Computed values

At the mBEEF level, Ca$_2$SF$_2$ (I4/mmm, No. 139) shows a conventional cell volume of 170.8 Å³ and a number of formula units Z of 2.

At the GFN1-xTB (tight binding) level, InAl$_3$P$_3$As (Cm, No. 8) shows a conventional cell volume of 361.2 Å³, a number of formula units Z of 2 and a volume per atom of 22.57 Å³.

According to r²SCAN+rVV10, Gd11Ir3Br15 (P63/m) has a conventional cell volume of 1787 Å³ and a number of atoms in the cell of 58.

At the LDA level, Nb$_5$Mo$_3$ (R32, No. 155) shows a conventional cell volume (hexagonal axes) of 404.7 Å³, a number of atoms in the cell of 24 and a volume per atom of 16.86 Å³.

At the r²SCAN level, BaSr$_2$O$_3$ (P$\bar{3}$m1, No. 164) shows a conventional cell volume (Z = 1) of 111.2 Å³.

According to r²SCAN, MgV2O6 (C2) has a conventional cell volume of 402.3 Å³ and a number of atoms in the cell of 18.

At the r²SCAN level, PdIn$_2$ (I4/mmm, No. 139) shows a conventional cell volume of 118.9 Å³ and a number of atoms in the cell of 6.

At the r²SCAN+D3(BJ) level, SrIn$_2$ (P4/nmm, No. 129) shows a conventional cell volume of 184.5 Å³ and a number of formula units Z of 2.